Calculated properties

## Ag3Pt (I4/mmm)
HSE06 results
Debye temperature (elastic): 226.5 K